{"compound": "SnYb", "space_group": "No. 123", "method": "DFT (r2SCAN)", "magnetic moment [μB per formula unit]": 0.00}
{"compound": "CsIBr2", "space_group": "P63/mmc", "method": "HSE06+D3", "net moment [μB/formula unit]": 0.00}
{"compound": "LaCu4Zn8", "space_group": "I4/mmm", "method": "DFT (r2SCAN)", "total spin moment [μB per formula unit]": 0.00}
{"compound": "CdCa3O4", "space_group": "No. 139", "method": "hybrid DFT (HSE06)", "total magnetic moment per formula unit [μB]": 0.00}
{"compound": "Ni3Pu2Si", "space_group": "No. 194", "method": "DFT (r2SCAN)", "magnetic moment per formula unit [μB]": 0.00}
{"compound": "CrWSc", "space_group": "No. 74", "method": "DFT (r2SCAN)", "magnetic moment per formula unit [μB]": 0.00}
{"compound": "Hf6Os8Be15", "space_group": "Fm-3m", "method": "DFT (r2SCAN)", "magnetic moment [μB per formula unit]": 0.00}
{"compound": "ZnBe2(BO3)2", "space_group": "P-1", "method": "r2SCAN+rVV10", "net moment [μB/formula unit]": 0.00}
{"compound": "Tl2HgSiTe4", "space_group": "P4/nbm", "method": "r2SCAN+rVV10", "total magnetic moment per formula unit [Bohr magnetons]": 0.00}
{"compound": "Ru2CoTa", "space_group": "No. 123", "method": "DFT (r2SCAN)", "net magnetic moment [μB per formula unit]": 0.00}
{"compound": "NiPtCo2Ru2", "space_group": "No. 123", "method": "HLE17", "remark": "doubtful; another spin order may be lower", "total magnetic moment [μB per formula unit]": 2.18}
{"compound": "VFeO3", "space_group": "R-3", "method": "DFT (r2SCAN)", "net magnetic moment [μB per formula unit]": 3.0}
{"compound": "Tc2Mg5", "space_group": "No. 194", "method": "DFT (r2SCAN)", "magnetic moment [μB per formula unit]": 0.00}
{"compound": "NdTlS2", "space_group": "No. 166", "method": "r2SCAN+rVV10", "remark": "4f moments left out", "net magnetic moment [μB/formula unit]": 0.00}
{"compound": "Ni3MgLi4O8", "space_group": "No. 13", "method": "r2SCAN+U", "total magnetic moment per formula unit [Bohr magnetons]": 2.00}
{"compound": "InZn2AgTe4", "space_group": "No. 121", "method": "r2SCAN+rVV10", "magnetic moment [μB/formula unit]": 0.00}
{"compound": "PdNiCo2", "space_group": "No. 25", "method": "DFT-PBEsol", "remark": "another spin order may be lower", "total magnetic moment per formula unit [Bohr magnetons]": 4.45}
{"compound": "Pt7Mn", "space_group": "No. 139", "method": "OFR2", "remark": "another spin order may be lower", "total magnetic moment [μB/formula unit]": 4.59}
{"compound": "Co3Sc2Si", "space_group": "No. 194", "method": "DFT-PBE", "total magnetic moment per formula unit [Bohr magnetons]": 0.00}
{"compound": "Li2GeS3", "space_group": "C2/m", "method": "DFT (r2SCAN)", "total magnetic moment [μB/formula unit]": 0.00}
{"compound": "YMoAlC", "space_group": "P2/c", "method": "DFT (r2SCAN)", "total spin moment per formula unit [μB]": 0.00}
{"compound": "Cd4Fe6SbO12", "space_group": "No. 42", "method": "DFT (r2SCAN)", "total magnetic moment per formula unit [μB]": 0.02}
{"compound": "SnSiTe5", "space_group": "I-4", "method": "DFT (r2SCAN)", "net moment [μB/formula unit]": 0.00}
{"compound": "Ga3AgCr5", "space_group": "No. 193", "method": "DFT-PBE", "remark": "another spin order may be lower", "total magnetic moment per formula unit [μB]": 5.71}